DFT results

* Sc3VC3 (Cmcm): r2SCAN meta-GGA Bader partial charge averaged over Sc sites 1.71 e, Bader partial charge averaged over V sites 0.89 e, Bader partial charge averaged over C sites -2.00 e
* LaY2Ga4 (Immm): r2SCAN meta-GGA Bader partial charge averaged over La sites 1.44 e, Bader partial charge averaged over Y sites 1.59 e, Bader partial charge averaged over Ga sites -1.16 e
* BaPtP (P-6m2): r2SCAN meta-GGA Bader partial charge averaged over Ba sites 1.33 e, Bader partial charge averaged over Pt sites -0.76 e, Bader partial charge averaged over P sites -0.57 e
* Rb2Te2Se3 (C2/m): r2SCAN+rVV10 Bader partial charge averaged over Rb sites 0.82 e, Bader partial charge averaged over Te sites 0.21 e, Bader partial charge averaged over Se sites -0.68 e